Calculated properties

tetragonal Ba₂CuO₂F₂ (I4/mmm) / r2SCAN+U / mean Ba Bader volume: 22.9 Å3 / mean Cu Bader volume: 14.5 Å3 / mean O Bader volume: 13.6 Å3 / mean F Bader volume: 15.3 Å3
tetragonal BaMgBiF (P4/nmm), (001) biaxial strain, ε = -2% / r2SCAN meta-GGA / minimum optical phonon frequency ω_min at the Γ point (imaginary modes negative): 60.45 1/cm / ⟨ε_∞⟩: 7.071 / static refractive index n(0) averaged over directions: 2.659
orthorhombic Zr₃Hf₂TiGeSi₂ (Amm2) / MS-B86bl / mean density of states in a window of roughly ±0.4 eV centred on E_F: 0.659 states/eV per atom
tetragonal WO₃ (001)/tetragonal Ba₃SiO₅ (001) stack / r2SCAN+rVV10 / work of interfacial separation: 0.69 J m-2 / shortest interatomic distance across the interface: 2.78 Å
tetragonal Sr₂PdAg₃Ga₄ (P4̄m2) / r2SCAN meta-GGA / interband part of Im ε(ω) at a photon energy of 0.5 eV: 68 / interband part of Im ε(ω) at a photon energy of 0.75 eV: 51 / interband part of Im ε(ω) at a photon energy of 1 eV: 39 / interband part of Im ε(ω) at a photon energy of 1.25 eV: 31 / interband part of Im ε(ω) at a photon energy of 1.5 eV: 21 / interband part of Im ε(ω) at a photon energy of 2 eV: 10
orthorhombic Ca₂AgBiS₄ (Fmm2), Sr dopant on an Ag site / r2SCAN with HSE06 band edges / charge-state transition level (+/0) referenced to the VBM: 1.31 eV / charge-state transition level (+/0) under the CBM: 0.00 eV
tetragonal ScZrIn (I4mm) / DFT (PBEsol) / minimum optical phonon frequency ω_min at the Γ point (imaginary modes negative): 128.3 1/cm
Co₇₆B₂₄ amorphous alloy / r2SCAN meta-GGA (remark: a learned potential made the glass) / harmonic lattice specific heat C_V at 500 K: 0.494 J/(g K) / harmonic lattice specific heat C_V at 600 K: 0.503 J/(g K)
MnAl2Sb2(PO4)6 (R-3) / r2SCAN+U (remark: without LO-TO splitting) / highest optical phonon frequency at Γ: 1297 1/cm
C2H8BrN (C2/c) / r2SCAN+rVV10 / heat of formation: -0.32 eV/atom
α-quartz silica (P3₂21), Mg-Mg pair (Mg(Si)–Mg(Si)) / PBE0 (remark: Mg_Si–Mg_Si(-3) may not be converged; Mg_Si–Mg_Si(-4) may not be converged; Mg_Si–Mg_Si can rearrange into a lower defect) / charge-state transition level (3-/4-) referenced to the VBM: 5.59 eV
tetragonal InGaN₂ (I4̄2d), conduction electrons / r2SCAN + spin-orbit coupling (remark: The undoped crystal's own electrons and holes change the coefficient by 10 μV/K or more up to 10¹⁸ per cm³ at 900 K, and the second set's often at heavier doping and lower temperature too. Those values hang on the gap, and on giving electrons and holes the same relaxation time. r2SCAN usually makes a gap too narrow. HSE06 gives these bands a gap of 1.50 eV) / Seebeck coefficient S at T = 600 K and doping concentration 1e+18 cm⁻³: -284 μV/K / Seebeck coefficient S at T = 600 K and doping concentration 1e+19 cm⁻³: -120 μV/K
CaRhFeAsP (Imm2), +2.25% shear strain between [010] and [001] / HSE06 hybrid DFT / mean density of states in a window of roughly ±0.2 eV centred on E_F: 0.286 states/eV per atom
Y2CN2O2 (P-3m1), +3% biaxial strain in the (0001) plane / r2SCAN meta-GGA / out-of-plane strain ε_⊥ for the (0001) orientation: -2.099 %
NiTiAl2 (P3m1) / OFR2 / heat of formation: -0.17 eV/atom
orthorhombic RaSrPdF₆ (Aea2) / r2SCAN meta-GGA / V_zz at the Ra nucleus: -9.29 ×10²¹ V/m² / η_Q(Ra): 0.59 / V_zz at the Sr nucleus: 4.70 ×10²¹ V/m² / η_Q(Sr): 0.13 / magnitude of the Sr quadrupole coupling constant: 34.6 MHz / highest nuclear quadrupole resonance frequency of strontium: 5.76 MHz
LuTi2N2 (Immm), (103) surface / r2SCAN meta-GGA / specific surface energy: 1.52 J m-2
trigonal Mn₄Ta₂O₉ (P3̄c1) / r2SCAN+U / √⟨u_c²⟩ of Mn at 298 K: 0.089 Å / r.m.s. amplitude of thermal vibration of Mn transverse to the c-axis at T = 298 K: 0.078 Å / √⟨u_c²⟩ of Ta at 298 K: 0.060 Å / r.m.s. amplitude of thermal vibration of Ta transverse to the c-axis at T = 298 K: 0.065 Å / √⟨u_c²⟩ of O at 298 K: 0.086 Å / r.m.s. amplitude of thermal vibration of O transverse to the c-axis at T = 298 K: 0.079 Å
ZrVO4 (C2/m) / r2SCAN+U / percentage change in lattice constant a for a volume change of 1%: 0.23 / per cent change in b-axis length for a unit-cell volume change of 1 per cent: 0.43 / per cent change in c-axis length for a unit-cell volume change of 1 per cent: 0.18
tetragonal RbAgHgS₂ (I4̄m2) / HSE06 hybrid DFT / calculated band gap E_g: 1.24 eV
monoclinic Cs₃Pb₂NpS₆ (C2/m) / r2SCAN+rVV10 shifted to the HSE06 gap / calculated optical absorption onset relative to E_g: 0.18 eV / optical absorption edge at 10 μm⁻¹ (direct transitions only): 2.39 eV / coefficient of direct absorption for 589 nm light: 5.4 per μm / limiting efficiency of a 0.5-micrometre-thick solar cell based on the direct absorption spectrum: 25.6 %
rhombohedral PtPd₃Bi₈ (R3̄), neutral antisite Bi on the Pd sublattice, 24-atom simulation cell, with respect to the elemental phases / r2SCAN+SOC (remark: doubtful: it includes the strain energy of another functional's geometry) / formation enthalpy: 1.64 eV
tetragonal MnCu₃Au₁₂ (P4/mmm) / r2SCAN meta-GGA / mean net atomic charge of Mn from Bader analysis: 1.09 e / mean net atomic charge of Cu from Bader analysis: 0.42 e / mean net atomic charge of Au from Bader analysis: -0.19 e
rock-salt barium telluride / r2SCAN+rVV10 and r2SCAN / Frohlich constant for electrons: 1.72 / polaronic binding energy of a conduction electron: 31 meV / m*_pol (electron): 0.54 m_e / valence-band Fröhlich constant: 2.08 / polaron binding energy for holes: 37 meV / polaron effective mass m_p* (holes): 0.96 m_e
monoclinic Zr₄P₂SeS₃ (Pm) / rVV10 / cell volume per atom: 21.7 Å³ per atom
orthorhombic Na₂HgF₆ (Pnnm) / r2SCAN shifted to the HSE06 gap / long-wavelength refractive index: 1.71 / high-frequency dielectric constant: 2.91 / real refractive index (589 nm): 1.82 / long-wavelength birefringence: 0.133 / birefringence Δn at 589 nm: 0.173 / Abbe value: 7.1
orthorhombic CaPtZn₃ (Cmcm) / r2SCAN meta-GGA / L*: 90 / colour parameter a*: -3 / CIELAB yellow-blue coordinate b*: 7 / CIELAB chroma: 7
orthorhombic LaAgSi₂ (Cmcm) / r2SCAN meta-GGA / wavelength at the reflectance minimum: 530 nm / reflectance at the dip: 47 %
tetragonal InGaSb₂ (112) [zincblende (110)] on a cubic InAs (110) substrate, fit 2 / r2SCAN+rVV10 with dielectric-dependent hybrid r2SCAN band edges (remark: not checked against measurements) / valence band lineup (InGaSb₂ measured from InAs): 0.69 eV / conduction band lineup (InGaSb₂ measured from InAs): 0.46 eV
tetragonal Mn₃FeAl₄ (P4/mmm), -3% uniaxial deformation along [001] / MGGAC / magnetic moment per atom: 1.41 μ_B/atom
tetragonal aluminum vanadate (I4̄), Si dopant on an Al site, in the growth environment that most promotes this defect / r2SCAN with HSE06 band edges (remark: further charges may be stable) / defect formation energy E^f for a mid-gap Fermi level: 0.27 eV
hexagonal Ti₂AlC (0001)/rhombohedral KErTe₂ (101̄4) stack / r2SCAN+rVV10 (remark: this method failed a lab check: work of separation) / work of interfacial separation: 1.57 J m-2